DFT results

DFT-r2SCAN run on orthorhombic Cu4Si4Tb3 (Immm) finished: single-crystal elastic constant C11 = 224 GPa, single-crystal elastic constant C12 = 75.6 GPa, single-crystal elastic constant C13 = 57.6 GPa, single-crystal elastic constant C22 = 207 GPa, single-crystal elastic constant C23 = 51.7 GPa, single-crystal elastic constant C33 = 234 GPa
r²SCAN+rVV10 with HSE06 band edges run on NaCl-type HoN(100)/cubic LaAlO3(100) heterointerface (remark: 4f levels left out) finished: VBO (film − the substrate) = 3.14 eV, CBO (film − the substrate) = -0.89 eV
DFT-r2SCAN run on Li2CdSiO4 (Pmn21) finished: mean force-constant self-term for Li = 80 N/m, mean force-constant self-term for Cd = 159 N/m, mean force-constant self-term for Si = 714 N/m, mean force-constant self-term for O = 274 N/m
DFT-r2SCAN run on La2NiRh4Ge3 (P-4m2) finished: density of electronic states at εF = 0.56 per eV per atom
DFT-r2SCAN run on cubic CoCuNiSi (F-43m) finished: number of electrons in occupied 3p states per Si atom = 3.2, barycentre of the filled part of the Si 3p band referenced to the Fermi energy = -4.94 eV
r²SCAN + spin-orbit coupling run on monoclinic CMn2Si2Zr2 (C2/m) finished: magnetic anisotropy constant K = 0.54 MJ/m³, magnetic anisotropy energy (MAE) = 0.17 meV per magnetic atom
DFT-HSE06 run on tetragonal Al2NiPt (P4/mmm) finished: lowest Γ-point phonon frequency excluding acoustic modes (imaginary reported as negative) = 94.73 cm^-1
DFT-HSE06 run on 4H-CSi (P6_3mc), defect pair of an As-on-Si substitution and a C vacancy defect finished: total magnetic moment in charge state +3 = 0 μB, total magnetic moment in charge state +2 = 1 μB, total magnetic moment in charge state +1 = 0 μB, total magnetic moment in charge state 0 = 1 μB, total magnetic moment in charge state -1 = 0 μB
r²SCAN+U run on monoclinic Ca2O6PuZn (P2_1/c) finished: computed energy gap = 1.26 eV
DFT-r2SCAN run on tetragonal Au3CuSn4Sr2 (P-4m2) finished: unsigned quadrupole coupling constant (QCC) of Cu = 5.58 MHz, maximum copper nuclear quadrupole resonance (NQR) frequency = 2.79 MHz
r²SCAN shifted to the HSE06 gap + spin-orbit coupling run on tetragonal BiCa2OSbSr2 (I4mm) finished: computed excess of the optical onset over the energy gap = 0.16 eV, direct-transition absorption onset at α = 10 × 10⁴ cm⁻¹ = 2.20 eV, α_dir(589 nm) = 8.0 per μm, ideal solar cell efficiency for a 0.5 μm thick absorber with direct absorption only = 25.0 %
DFT-r2SCAN run on monoclinic NiPt (C2/m) finished: Ni 3d PDOS at EF (states/eV/Ni atom) = 1.21, Pt 5d PDOS at EF (states/eV/Pt atom) = 0.58
Boltzmann equation in the hybrid HSE06, with Mg's mass set to 58.7 run on tetragonal MgNiO2 (P4/mmm), temperature: 300, grain: 20, mass of: Mg, mass: 58.7 (remark: without scattering by spins) finished: orientationally averaged κph at T = 300 K from the BTE with HSE06 force constants and an artificial mass for one element = 36.22 W/mK, lattice thermal conductivity along the most conductive direction at 300 K from the Boltzmann transport equation (HSE06, atomic mass of one element changed) = 37.60 W/mK, lowest directional κL at 300 K from the HSE06 phonon Boltzmann transport equation with one element's mass modified = 33.45 W/mK, lattice thermal conductivity anisotropy ratio κ_max/κ_min at 300 K (BTE, HSE06, one element's mass changed) = 1.12, average κL without isotope scattering at 300 K (HSE06 BTE, one element's mass modified) = 37.58 W/mK, a-axis lattice thermal conductivity at 300 K (BTE, HSE06, atomic mass of one element modified) = 37.60 W/mK
DFT-r2SCAN run on FeCoNi2 (I4/mmm), -2.4% biaxial strain in the (001) plane finished: a-axis length = 3.398 Å, unit-cell edge length c = 7.327 Å, crystallographic density Dx = 9.116 g/cc, mean distance to the closest neighbouring atom = 2.402 Å, minimum first-shell distance around Ni = 2.402 Å, longest Ni–X distance (X = first-shell neighbor) = 2.498 Å
DFT-HSE06 run on α-GeTe finished: computed energy gap = 0.73 eV [experiment: optical gap 0.8 eV (crystalline, approximate absorption edge, probably Burstein-shifted above the true gap)]
DFT-PBEsol run on tetragonal CoFe2 (I4/mmm), at 8 GPa finished: V/N = 10.7 A^3/atom
r²SCAN + spin-orbit coupling run on monoclinic AlAsGa2Te3 (Cm) (remark: The undoped crystal's own electrons and holes change the coefficient by 10 μV/K or more up to 10¹⁹ per cm³ at 600 K and up to 10¹⁹ at 900 K, and the second set's often at heavier doping and lower temperature too. Those values, of which some even have their sign reversed, hang on the gap, and on giving electrons and holes the same relaxation time. r2SCAN usually makes a gap too narrow. HSE06 gives these bands a gap of 0.75 eV) finished: undoped conductivity σ divided by scattering time τ at 300 K = 0.00061 ×10¹⁸ per Ω m s, undoped conductivity σ divided by scattering time τ at 600 K = 0.12 ×10¹⁸ per Ω m s, undoped conductivity σ divided by scattering time τ at 900 K = 0.89 ×10¹⁸ per Ω m s
DFT-HSE06 run on monoclinic Ga6O14Sr5 (P2_1/c) finished: n-type Fermi surface complexity factor Nv*K* from HSE06 = 1, HSE06 conduction-band effective mass in the light-mass direction = 0.37 m₀, me* (HSE06, heaviest direction) = 0.40 m₀, min[E_CB2(k) − E_CB1(k)] for k near the CBM (HSE06) = 1.43 eV, assured Fermi surface complexity factor for electrons from HSE06 = 1, assured DOS mass md* for electrons from HSE06 = 0.37 m₀
evGW0@r²SCAN run on monoclinic ordered ZnSe0.25S0.5Te0.25 (Cm) finished: computed energy gap = 2.17 eV
DFT-HSE06 run on trigonal Ga5InN6 (P3m1) finished: formation enthalpy = -0.40 eV/atom
DFT-r2SCAN run on half-Heusler NiSiTi finished: E_above_hull = 47 meV/atom, atomization energy per atom = 5.49 eV/atom, crystallographic density Dx = 5.26 g/cc
DFT-r2SCAN run on AgSbSe2 (I41/amd) finished: nearest-neighbour Ag–Se distance = 2.85 Å, nearest-neighbour Sb–Se distance = 2.85 Å
r²SCAN+rVV10 run on Ag2In2TeSe3 (C2), (110) surface, ending in Ag over Se, from the bulk band edges finished: surface electron affinity χ = 4.94 eV
DFT-r2SCAN run on trigonal CaGa2Pt2Zr (P-3m1) finished: number of electrons in occupied 4d states per Zr atom = 3.0, barycentre of the filled part of the Zr 4d band referenced to the Fermi energy = -2.81 eV, number of electrons in occupied 5d states per Pt atom = 9.0, barycentre of the filled part of the Pt 5d band referenced to the Fermi energy = -3.50 eV, number of electrons in occupied 4s states per Ga atom = 1.3, barycentre of the filled part of the Ga 4s band referenced to the Fermi energy = -6.60 eV